Task: estimate the r2SCAN+rVV10 with HSE06 band edges result for P-3m1 HfS2(0001) on Fm-3m SrF2(111).
Answer: valence-band offset (HfS$_{2}$ minus SrF$_{2}$) 2.82 eV and conduction-band offset (HfS$_{2}$ minus SrF$_{2}$) -4.40 eV

Q: What does r2SCAN+rVV10 with HSE06 band edges give for P4/nmm BaHI(001) on F-43m GaAs(110)?
A: The valence-band offset (BaHI minus GaAs) is -1.06 eV and the conduction-band offset (BaHI minus GaAs) is 1.13 eV.

Q: What does r2SCAN+rVV10 with HSE06 band edges give for P63/mmc BN(0001) on P-3m1 CaCd2Sb2(0001)?
A: The valence-band offset (BN minus CaCd$_{2}$Sb$_{2}$) is -3.66 eV and the conduction-band offset (BN minus CaCd$_{2}$Sb$_{2}$) is 1.27 eV.

Q: What does r2SCAN+rVV10 with HSE06 band edges give for an AgAlO$_{2}$(10-10) [P6$_{3}$/mmc]/Sr$_{2}$NI(10-14) [R-3m] junction?
A: The valence-band offset (AgAlO$_{2}$ minus Sr$_{2}$NI) is -2.05 eV and the conduction-band offset (AgAlO$_{2}$ minus Sr$_{2}$NI) is -1.98 eV.

Q: What does r2SCAN+rVV10 with HSE06 band edges give for a Ge(100) [Fd-3m]/Bi$_{2}$TeO$_{5}$(100) [Aem2] junction?
A: The valence-band offset (Ge minus Bi$_{2}$TeO$_{5}$) is 3.15 eV and the conduction-band offset (Ge minus Bi$_{2}$TeO$_{5}$) is 0.731 eV.

Task: estimate the r2SCAN+rVV10 with HSE06 band edges result for a HoAuSn(100) [F-43m]/CdZnTe$_{2}$(100) [P-4m2] [zincblende (110)] junction (remark: 4f levels left out).
Answer: valence-band offset (HoAuSn minus CdZnTe$_{2}$) 0.74 eV and conduction-band offset (HoAuSn minus CdZnTe$_{2}$) -0.75 eV

Q: What does r2SCAN+rVV10 with HSE06 band edges give for an AgAlS$_{2}$(101) [I-42d]/ZnSiAs$_{2}$(101) [I-42d] junction (remark: this method missed its lab check)?
A: The valence-band offset (AgAlS$_{2}$ minus ZnSiAs$_{2}$) is -1.03 eV.

Q: What does r2SCAN+rVV10 with HSE06 band edges give for a ScPdSb(110) [F-43m]/SiC(110) [F-43m] junction?
A: The valence-band offset (ScPdSb minus SiC) is 1.65 eV and the conduction-band offset (ScPdSb minus SiC) is -0.18 eV.